Computed values

[r2SCAN+U] BiFeO3 (space group Pna21), (110) surface: surface ionization energy = 5.56 eV
[DFT-r2SCAN] fergusonite lanthanum niobate, (110) slab, La-terminated, with O beneath, from the bulk band edges: surface ionization energy = 5.34 eV
[DFT (LDA)] RbCrVCl6 (space group P312), (11-20) surface, 6.2 Å film: surface ionization energy = 5.20 eV
[DFT-r2SCAN] Ca2SiO4 (space group Pbam), (101) surface: surface ionization energy = 4.28 eV
[r2SCAN+U+rVV10] orthorhombic chromium pentafluoride (space group Pbcm, orthorhombic), (110) slab, F-terminated, with 2 F beneath, from the bulk band edges: surface ionization energy = 9.30 eV
[DFT-HSE06] trigonal Cd₂TeSe (space group P3m1, trigonal), (101̄0) slab, CdSe-terminated, with CdTe beneath, from the bulk band edges: surface ionization energy = 5.75 eV
[DFT-HSE06] trigonal LaLi₃As₂ (space group P3̄m1, trigonal), (011̄1) slab, terminated by a half-occupied layer of Li, with Li and As beneath, from the bulk band edges: surface ionization energy = 3.55 eV
[DFT-HSE06] γ-lithium phosphate, (100) slab, Li₂O₂-terminated, with PO beneath, from the bulk band edges: surface ionization energy = 7.40 eV